Computed values

DFT-r2SCAN run on B₂O₆PdYb₂ (P1̄, no. 2) finished: EFG Vzz (B) = 2.74 ×10²¹ V/m², EFG asymmetry parameter η at the B site = 0.15, B quadrupolar coupling constant CQ (absolute value) = 2.69 MHz, highest-frequency B NQR line = 1.35 MHz
r²SCAN+rVV10 run on Cd₂SiTe₄ (I4̄2m, no. 121) finished: EFG Vzz (Cd) = 0.37 ×10²¹ V/m², EFG asymmetry parameter η at the Cd site = 0.00, EFG Vzz (Si) = 0.65 ×10²¹ V/m², EFG asymmetry parameter η at the Si site = 0.00, EFG Vzz (Te) = 37.5 ×10²¹ V/m², EFG asymmetry parameter η at the Te site = 0.60
r²SCAN+rVV10 run on C₄H₁₄MnN₈O₆ (P1̄, no. 2) finished: EFG Vzz (Mn) = 3.93 ×10²¹ V/m², EFG asymmetry parameter η at the Mn site = 0.88, Mn quadrupolar coupling constant CQ (absolute value) = 31.3 MHz, highest-frequency Mn NQR line = 8.45 MHz
DFT-r2SCAN run on intermetallic ZrNi₂Au (I4̄m2, no. 119) finished: EFG Vzz (Zr) = -2.04 ×10²¹ V/m², EFG asymmetry parameter η at the Zr site = 0.00, Zr quadrupolar coupling constant CQ (absolute value) = 8.69 MHz, highest-frequency Zr NQR line = 2.61 MHz
r²SCAN+U run on CrNO₅Ta₂ (Pmn2₁, no. 31) finished: EFG Vzz (Cr) = -2.23 ×10²¹ V/m², EFG asymmetry parameter η at the Cr site = 0.27, Cr quadrupolar coupling constant CQ (absolute value) = 8.09 MHz, highest-frequency Cr NQR line = 4.09 MHz, EFG Vzz (Ta) = -17.9 ×10²¹ V/m², EFG asymmetry parameter η at the Ta site = 0.28
DFT-r2SCAN run on BaSrCaWO6 (P-1) finished: EFG Vzz (Ba) = -2.78 ×10²¹ V/m², EFG asymmetry parameter η at the Ba site = 0.82, Ba quadrupolar coupling constant CQ (absolute value) = 15.9 MHz, highest-frequency Ba NQR line = 8.79 MHz, EFG Vzz (Sr) = -6.40 ×10²¹ V/m², EFG asymmetry parameter η at the Sr site = 0.34
r²SCAN+U run on ordered Ba₀.₇₅Sr₀.₂₅CoO₃ (Pmm2, no. 25) finished: EFG Vzz (Sr) = 6.44 ×10²¹ V/m², EFG asymmetry parameter η at the Sr site = 0.11, Sr quadrupolar coupling constant CQ (absolute value) = 47.5 MHz, highest-frequency Sr NQR line = 7.91 MHz
DFT-r2SCAN run on CuGe₁₂P₃Si₁₆ (P1, no. 1) finished: EFG Vzz (Cu) = -2.38 ×10²¹ V/m², EFG asymmetry parameter η at the Cu site = 0.56, Cu quadrupolar coupling constant CQ (absolute value) = 12.6 MHz, highest-frequency Cu NQR line = 6.64 MHz
DFT-r2SCAN run on thorium titanate (ThTi₂O₆) (C2/c, no. 15) finished: EFG Vzz (Th) = -20.2 ×10²¹ V/m², EFG asymmetry parameter η at the Th site = 0.54, Th quadrupolar coupling constant CQ (absolute value) = 1520 MHz, highest-frequency Th NQR line = 434 MHz, EFG Vzz (Ti) = -2.83 ×10²¹ V/m², EFG asymmetry parameter η at the Ti site = 0.79
DFT-r2SCAN run on As₄HfNiPd₃Ti₂ (Pm, no. 6) finished: EFG Vzz (Hf) = -7.80 ×10²¹ V/m², EFG asymmetry parameter η at the Hf site = 0.08, Hf quadrupolar coupling constant CQ (absolute value) = 636 MHz, highest-frequency Hf NQR line = 136 MHz, EFG Vzz (Ni) = 0.74 ×10²¹ V/m², EFG asymmetry parameter η at the Ni site = 0.34
r²SCAN+U run on FeO₅PZn (Cc, no. 9) finished: EFG Vzz (P) = 1.69 ×10²¹ V/m², EFG asymmetry parameter η at the P site = 0.41
r²SCAN+rVV10 run on Rb₂ZrAs₂ (rubidium zirconium arsenide) (Ibam, no. 72) finished: EFG Vzz (Rb) = -3.19 ×10²¹ V/m², EFG asymmetry parameter η at the Rb site = 0.86, Rb quadrupolar coupling constant CQ (absolute value) = 10.3 MHz, highest-frequency Rb NQR line = 5.75 MHz, EFG Vzz (Zr) = -10.1 ×10²¹ V/m², EFG asymmetry parameter η at the Zr site = 0.16